| Compound | Symmetry | Functional | Remark | Net moment per formula unit [μB] |
|---|---|---|---|---|
| V2SiGe | Pmc21 | PBEsol | another spin order may be lower | 0.98 |
| antifluorite SnMg2 | - | r²SCANh | - | 0.00 |
| Na2LiCrCl6 | R3 | r²SCAN+U | - | 3.0 |
| CuCdSe2O6 | P21/c, #14 | vdW-DF2 | in its own antiferromagnetic order | 0.00 |